(112̄) Ga₅Pd₁₃ surface (space group C2/m) by RPBE → adsorption energy of intact O₂ (RPBE) -0.32 eV